First-principles data

PBEsol run on CaMg4Pd2 (001) surface (space group P42/mnm), 4.4 Å film finished: surface energy = 0.9 J/m2
r2SCAN run on Mg3ZnS4 (space group P-43m), (211) surface finished: surface energy = 0.9 J/m2
PBEsol run on FeB-type titanium monosilicide (110) surface (space group Pnma), 7.9 Å film finished: surface energy = 2.1 J/m2
r2SCAN+rVV10 run on Cu3TaTe3S (02-21) surface (space group R3m) (remark: may be polar) finished: surface energy = 0.8 J/m2
PBEsol+D3(BJ)-ATM run on U2N2Te (101) surface (space group I4/mmm), 11.0 Å film finished: surface energy = 1.9 J/m2
r2SCAN run on Mo2SiO8 (012) surface (space group P2/c) finished: surface energy = 0.2 J/m2
r2SCAN run on NdRh2P2 (space group P4/nmm), (201) surface finished: surface energy = 1.2 J/m2
r2SCAN+rVV10 run on Ir3S8 (3-1-21) surface (space group R-3) finished: surface energy = 1.1 J/m2
r2SCAN run on Ag3In8Ga (110) surface (space group C2) finished: surface energy = 0.6 J/m2
r2SCAN run on copper gallium sulfide (120) surface (space group Pna21) finished: surface energy = 0.6 J/m2
r2SCAN run on YAg8Al4 (310) surface (space group I4/mmm) finished: surface energy = 1.2 J/m2
r2SCAN run on Sr2BiIrO6 (0001) surface (space group R-3), top layer a half-occupied layer of Bi, then Sr finished: surface energy = 0.6 J/m2
r2SCAN+rVV10 run on AgCuZnGeTe4 (101) surface (space group I-4) finished: surface energy = 0.5 J/m2
r2SCAN run on CaNi2Si2 (105) surface (space group I4/mmm), no spin finished: surface energy = 1.4 J/m2
r2SCAN run on Hf6CN2 (0001) surface (space group P-31m), top layer 3 Hf, then CN2 finished: surface energy = 2.2 J/m2
r2SCAN+rVV10 run on MoRe16OsAs42 (100) surface (space group Cm) finished: surface energy = 1.1 J/m2
MACE-MPA-0 (machine-learned potential) run on PdIn4 (space group P4/nbm), (101) surface, 6.4 Å film finished: surface energy = 0.5 J/m2
r2SCAN run on RuIrO4 (010) surface (space group Cmmm), top layer O, then RuIrO2 finished: surface energy = 1.6 J/m2
r2SCAN run on rock-salt scandium phosphide (110) surface, top layer ScP, then ScP finished: surface energy = 1.7 J/m2
rev-vdW-DF2 run on HfZrTa2Si2 (space group I4mm), (100) surface, 7.6 Å film (remark: doubtful: it includes the strain energy of another functional's geometry) finished: surface energy = 2.7 J/m2
r2SCAN run on Mg2NiBeGe2 (001) surface (space group P-4m2), no spin finished: surface energy = 0.9 J/m2
r2SCAN+rVV10 run on trifluorosulfonium tetrafluoroborate (101) surface (space group I222) finished: surface energy = 0.1 J/m2
r2SCAN run on SbAs3O6 (010) surface (space group Pc) finished: surface energy = 0.7 J/m2
r2SCAN run on C16 Zr2Ni (211) surface, no spin finished: surface energy = 1.9 J/m2
r2SCAN run on WCo3 (001) surface (space group Pmmn), top layer 2 Co, then Co finished: surface energy = 2.6 J/m2
TM run on ordered In0.5Ga1.5NAs (11-20) surface (space group P3m1), 5.4 Å film (remark: doubtful: it includes the strain energy of another functional's geometry) finished: surface energy = 0.3 J/m2
r2SCAN run on ordered Hg0.2Cd0.8O (001) surface (space group I4/m) finished: surface energy = 0.7 J/m2
LDA run on TiMoAl4 (001) surface (space group Imma), 12.1 Å film (remark: doubtful: it includes the strain energy of another functional's geometry) finished: surface energy = 1.9 J/m2
r2SCAN run on Pd5TlAs (101) surface (space group P4/mmm), top layer a half-occupied layer of Pd, then Pd and Pd finished: surface energy = 1.3 J/m2
r2SCAN+rVV10 run on K2Pb2Te3 (111) surface (space group Pnma) finished: surface energy = 0.3 J/m2
r2SCAN run on HgNb2O6 (11-2) surface (space group C2/m) finished: surface energy = 0.6 J/m2
r2SCAN run on InSnTe2 (110) surface (space group P4/mmm) finished: surface energy = 0.2 J/m2